Simulation summary

r²SCAN predicts that Ba$_{4}$IrIn [C2/c, no. 15] has a bandgap calculated with spin–orbit coupling (SOC) of 0.00 eV.
r²SCAN predicts that the (110) surface of germanium dioxide (GeO$_{2}$) [Pbcn, no. 60] has an E$_{surf}$ of 1.3 J m⁻².
r²SCAN gives Sc2Ge5 [Pmmn] a shear modulus of 59.7 GPa, a Young's modulus of elasticity of 145 GPa, a Poisson's ratio ν of 0.22, a density of 5.84 g cm⁻³, a bulk modulus under hydrostatic loading of 84.7 GPa and a universal anisotropic index of 0.31.
r2SCAN+rVV10 gives BaLaCuS3 [Pnma] a size of the La NMR quadrupolar coupling C$_{Q}$ of 32.1 MHz, a max. NQR freq. (La) of 6.83 MHz, a principal component of the electric field gradient at the copper site of -1.50 ×10²¹ V/m², a Cu quadrupolar asymmetry parameter η$_{Q}$ of 0.32, a size of the Cu NMR quadrupolar coupling C$_{Q}$ of 7.97 MHz and a max. NQR freq. (Cu) of 4.05 MHz.
r²SCAN predicts that Br interstitial migration in 3C-silicon carbide (charge state +1) (remark: r2SCAN's barrier changed by -0.31 eV from the smaller supercell to the larger, so it may not be converged in the cell's size; In r2SCAN a form with the displaced host atom further from the guest, or the host further rearranged, lies up to 0.4 eV below the lowest compact form; this method missed its lab check) has a barrier to long-range migration in 3D of 1.43 eV.
r2SCAN+rVV10 predicts that VClBr$_{3}$ [Pmn2$_{1}$, no. 31] (P = 2 GPa) has a calculated bandgap of 0.3 eV.
r²SCAN predicts that SrAlSn$_{2}$ [P2$_{1}$/m, no. 11] has an unscreened free-carrier plasma energy ħω_p of 4.34 eV, a lowest of the three principal unscreened plasma energies of 1.19 eV, an energy of the lowest plasmon mode of 12.13 eV, a total solar absorptance of an opaque surface of 45 %, a luminous transmittance of a 10 nm thick film of 18 % and a hyperbolic window width of 0.92 eV.
r²SCAN predicts that arsenic trifluoride (AsF$_{3}$) [Fm-3m, no. 225] has a volume of 10 Å³ per atom.
r2SCAN+rVV10 gives KAgPuTe3 [Cmcm] an energy above the ground-state hull of 13 meV atom⁻¹, an E$_{coh}$ per atom of 3.55 eV per atom, a density of 6.60 g cm⁻³ and a SOC-corrected formation energy of -0.997 eV per atom.
r²SCAN predicts that Ti3Si4C7 [R3m] (+1.6% biaxial strain in the (0001) plane) has a calculated bandgap of 1.2 eV.
r²SCAN gives ZrTiCr4 [P-3m1] a resistivity × MFP, worst axis of 20.5 ×10⁻¹⁶ Ω m².
r²SCAN predicts that Cu$_{3}$AsSe$_{2}$S$_{2}$ [C2, no. 5] (300 K) has a lattice component of thermal conductivity (κ$_{l}$) of 3.6 W m⁻¹ K⁻¹, a lattice thermal conductivity κ$_{l}$ in the absence of isotopic disorder of 3.6 W m⁻¹ K⁻¹, a lattice thermal conductivity at a grain size of 100 nm of 1.9 W m⁻¹ K⁻¹, a phonon thermal diffusivity D$_{ph}$ of 1.8 mm²/s, a constant-volume volumetric heat capacity ρc_v of 1.97 MJ/(m³ K) and an anharmonic phonon linewidth as a percentage of phonon frequency (weighted by heat capacity) of 3.3.
r²SCAN gives Mg$_{5}$ZrAu$_{6}$ [Immm, no. 71] a σ$_{abs}$/V for a small spherical nanoparticle in water at λ = 400–700 nm of 17 μm²/μm³ and a σ$_{abs}$/V for a small spherical nanoparticle in water at λ = 700–1350 nm of 3.0 μm²/μm³.
r²SCAN gives SrLa3AlN3 [I4mm] a formation energy per atom of -1.2 eV per atom.
r2SCAN+rVV10 predicts that Li$_{2}$OsBr$_{6}$ [P-31m, no. 162] has a calculated bandgap of 0.4 eV.
r²SCAN gives BaIrAl$_{2}$ [Cmcm, no. 63] a Bader partial charge averaged over Ba sites of 1.18 e, a Bader partial charge averaged over Ir sites of -4.03 e and a Bader partial charge averaged over Al sites of 1.43 e.
SCAN+rVV10 gives ordered Cs$_{0.5}$Rb$_{0.5}$I [P4/mmm, no. 123] an electron effective mass m* of 0.29 mₑ.
r²SCAN gives magnesium pyrovanadate (Mg$_{2}$V$_{2}$O$_{7}$) [C2/c, no. 15] (600 K) a phonon frequency below which 50% of the heat is carried for a grain size of 100 nm of 122 cm⁻¹ and a phonon frequency below which 90% of the heat is carried for a grain size of 100 nm of 386 cm⁻¹.
r2SCAN+U predicts that MnTiO$_{4}$ [I-4m2, no. 119] has a principal component of the electric field gradient at the manganese site of -1.32 ×10²¹ V/m², a Mn quadrupolar asymmetry parameter η$_{Q}$ of 0.00, a size of the Mn NMR quadrupolar coupling C$_{Q}$ of 10.5 MHz, a max. NQR freq. (Mn) of 3.16 MHz, a principal component of the electric field gradient at the titanium site of 0.54 ×10²¹ V/m² and a Ti quadrupolar asymmetry parameter η$_{Q}$ of 0.00.
r²SCAN predicts that V$_{4}$Zn$_{2}$CN [P-3m1, no. 164] has a V 3d partial density of states at the Fermi level per eV per V atom of 0.74, a Zn 3d partial density of states at the Fermi level per eV per Zn atom of 0.014, a C 2p partial density of states at the Fermi level per eV per C atom of 0.027 and a N 2p partial density of states at the Fermi level per eV per N atom of 0.034.
r²SCAN gives Y$_{3}$Ru$_{2}$Ag [P4/mmm, no. 123] a volume of 21 Å³ per atom.
LDA gives Cu$_{2}$ZnI$_{2}$Cl$_{2}$ [Cmm2, no. 35] a bulk modulus B of 36 GPa.
r2SCAN+rVV10 predicts that BaRhBi3 [I4mm] has a shear modulus of 15.2 GPa, a Young's modulus of elasticity of 42.1 GPa, a Poisson's ratio ν of 0.39, a density of 9.72 g cm⁻³, a bulk modulus under hydrostatic loading of 61.9 GPa and a universal anisotropic index of 0.63.
r²SCAN predicts that a defect pair of N replacing O and Ge replacing La (N$_{\mathrm{O}}$–Ge$_{\mathrm{La}}$) in hexagonal lanthanum oxide (remark: the host may rearrange around Ge_La–N_O(-2)) has an E$_{bind}$ for Ge$_{\mathrm{La}}^{-}$ + N$_{\mathrm{O}}^{-}$ → (Ge$_{\mathrm{La}}$-N$_{\mathrm{O}}$)$^{2-}$ (isolated defects minus complex) of 0.46 eV.
PBEsol predicts that Mg$_{6}$RhAg$_{2}$ [P-3m1, no. 164] has a DOS within ~0.4 eV of E$_{F}$ of 0.356 states/eV per atom.
r²SCAN gives Ba$_{5}$Ir$_{2}$O$_{10}$ [C222$_{1}$, no. 20] a density of 7.37 g cm⁻³.
r2SCAN+rVV10 gives Cs2MnS2 [Ibam] an elastic modulus c$_{44}$ of 0.9 GPa, an elastic modulus c$_{55}$ of 16.4 GPa and an elastic modulus c$_{66}$ of 2.3 GPa.
r²SCAN gives Sr$_{3}$RuN$_{3}$ [Cmcm, no. 63] a Bader partial charge averaged over Sr sites of 1.41 e, a Bader partial charge averaged over Ru sites of 0.45 e and a Bader partial charge averaged over N sites of -1.56 e.
PBEsol+SOC predicts that CoNi$_{5}$ [P4/mmm, no. 123] ((001) biaxial strain, ε = +1.5%) has a DOS within ~0.2 eV of E$_{F}$ of 1.438 states/eV per atom, a largest atomic spin magnetic moment of 1.682 μB and a magnitude of the largest atomic orbital magnetic moment of 0.076 μB.
r2SCAN+U gives NdVO3 [P-1] a Néel temperature excluding 4f moments of 87 K, a T$_{MF}$ (4f moments excluded) of 130 K, a Curie–Weiss temperature excluding 4f moments of -22 K, an energy span of the magnon dispersion of 57 meV, a fastest spin-wave speed of 11 km/s and a spin-wave velocity along the slowest direction of 5.3 km/s.
optB88-vdW predicts that BaIrPtS$_{6}$ [P312, no. 149] has a calculated bandgap of 0.0 eV.
HSE06 predicts that Ca$_{2}$MnTaO$_{6}$ [P-1, no. 2] has a calculated bandgap of 2.9 eV.